r2SCAN+rVV10 run on thallium lanthanum yttrium selenide (Tl2LaYSe4) (space group P2/m, no. 10) finished: average QTAIM atomic volume of Tl = 31.4 Å^3, average QTAIM atomic volume of La = 21.9 Å^3, average QTAIM atomic volume of Y = 15.6 Å^3, average QTAIM atomic volume of Se = 35.2 Å^3
DFT-r2SCAN run on Al2Rb2Si3O10 (space group Fdd2, no. 43) finished: stiffness coefficient c44 = 20.2 GPa, stiffness coefficient c55 = 18.2 GPa, stiffness coefficient c66 = 40.1 GPa
DFT-HSE06 run on WRu3Si4 (space group R3) finished: lowest zone-center optical phonon frequency (negative if imaginary) = 138.1 cm⁻¹
r2SCAN+U and HSE06 run on manganese scandium oxide (MnScO3) (space group P6_3cm, no. 185) finished: maximum e_33 over all directions = 0.30 C m⁻², longitudinal piezoelectric d constant maximised over direction = 1.3 pC/N, largest shear component of the piezoelectric strain tensor = 3.1 pC/N, magnitude of the hydrostatic piezoelectric coefficient d_h = 0.5 pC/N, effective g_33 along the optimum direction = 9.2 mV m/N, largest electromechanical coupling k_t² = 0.2 %
DFT-r2SCAN run on hocartite (SnFeAg2S4) finished: separation of the two highest valence bands in the VBM spin channel = 0.59 eV
DFT-r2SCAN run on Fe2Y2Si2B (space group C2/m, no. 12) (remark: The state that began with all its spins parallel has lost its moments, and lies 29 meV per spin above this order in r2SCAN, which is far less than parallel spins do in the model. So its spins don't follow the model, and none of these values can be relied on) finished: Néel temperature = 349 K, T_MF = 524 K, Weiss temperature θ_W = -807 K, magnon band width = 365 meV, maximum spin-wave velocity = 150 km/s
DFT-HSE06 run on intermetallic LuCuAl (space group P6_3mc, no. 186), on the lattice of LuCuSn finished: N(E) within ~0.2 eV of E_F = 0.459 states/eV per atom
r2SCAN+rVV10 run on Ca3As2P (space group P-62m, no. 189) finished: energy above the convex hull = 0.0 meV/atom, atomization energy per atom = 4.01 eV per atom, theoretical density = 3.30 g/cm³